Computed values

At the DFT (PBEsol) level, KPd3O6 [Cmcm] shows a formation enthalpy of -0.69 eV/atom.
At the DFT (r2SCAN) level, LiNi12B6 [R-3m] shows a formation enthalpy of -0.26 eV/atom.
At the DFT (PBE) level, Ti3Ta2Al12Si3 [I4/mmm] shows a formation enthalpy of -0.35 eV/atom.
According to r2SCAN+rVV10, ordered LiIn0.5Al0.5Se2 [Pc] has a formation enthalpy of -1.14 eV/atom.
At the DFT (PBE) level, KSbP2S6 [P2_1] shows a formation enthalpy of -0.49 eV/atom.
According to r2SCAN+rVV10, InRe3Te4Br2 [C2/m] has a formation enthalpy of -0.32 eV/atom.
According to r2SCAN+rVV10, RbBSe2 [C2/c] has a formation enthalpy of -0.74 eV/atom.
At the DFT (r2SCAN) level, LaPt2Sn2 [P2_1/m] shows a formation enthalpy of -0.84 eV/atom.
In experiments on K2SO4 (Pnma), the formation enthalpy is -1437.8 kJ/mol (arcanite, 298 K). At the DFT (r2SCAN) level, K2SO4 [Pnma] shows a formation enthalpy of -2.05 eV/atom.
According to DFT (r2SCAN), AlU3O6(OH)6 [R-3] has a formation enthalpy of -2.46 eV/atom.
In the lab, CuAu3 (phase not stated) shows a formation enthalpy of -16.1 kJ/mol (298 K). At the DFT (r2SCAN) level, CuAu3 [Pm-3m] shows a formation enthalpy of -0.02 eV/atom.
According to DFT (r2SCAN), HoCoIn5 [P4/mmm] has a formation enthalpy of -0.30 eV/atom.
According to r2SCAN+rVV10, Cs2Br3Cl3 [R3m] has a formation enthalpy of -1.27 eV/atom.
At the hybrid DFT (HSE06) level, LiCuS [P-43m] shows a formation enthalpy of -0.87 eV/atom.
At the DFT (r2SCAN) level, BaTl2Pb2 [I4/mmm] shows a formation enthalpy of -0.31 eV/atom.
According to WC, RhNiAg2 [P4/mmm] (remark: doubtful: it includes the strain energy of another functional's geometry) has a formation enthalpy of 0.31 eV/atom.
At the HSEsol level, AgScP2Se6 [P-31c] shows a formation enthalpy of -0.65 eV/atom.
According to DFT (PBE), K3OI [P6_3/mmc] has a formation enthalpy of -1.22 eV/atom.
According to r2SCAN+rVV10, SrRuPH [P4/nmm] has a formation enthalpy of -0.94 eV/atom.
According to DFT (PBE), VCoSi [Pnma] has a formation enthalpy of -0.60 eV/atom.
According to DFT (r2SCAN), TaB4 [C2/m] has a formation enthalpy of -0.34 eV/atom.
According to PET-MAD-S 1.6 (machine-learned potential), inverse perovskite Sc3InN has a formation enthalpy of -1.29 eV/atom.
According to DFT (r2SCAN), PdCuH [P2_13] has a formation enthalpy of 0.00 eV/atom.
According to DFT (PBE), Ba3Y2Sc2O9 [R-3] has a formation enthalpy of -3.21 eV/atom.
According to DFT (r2SCAN), Sr2ZrGeO6 [I4/m] has a formation enthalpy of -3.05 eV/atom.
According to DFT (r2SCAN), Mg2Cu3Zn [R-3m] has a formation enthalpy of -0.18 eV/atom.
According to DFT (r2SCAN), Ba3Fe2O6 [I4/mmm] has a formation enthalpy of -2.43 eV/atom.
As measured, Mo3Ge (Pm-3n) has a formation enthalpy of -21 kJ/mol, or -0.0544 eV/atom. According to DFT (r2SCAN), A15 Mo3Ge has a formation enthalpy of -0.15 eV/atom.
According to r2SCAN+D4, Ga3Sb2H3 [P2_1] has a formation enthalpy of 0.01 eV/atom.
According to DFT (r2SCAN), Tm2CuO4 [I4/mmm] has a formation enthalpy of -3.02 eV/atom.
According to r2SCAN+U, FeVMoO7 [Cc] has a formation enthalpy of -1.96 eV/atom.
According to DFT (r2SCAN), Ca3InAs3 [Pnma] has a formation enthalpy of -1.19 eV/atom.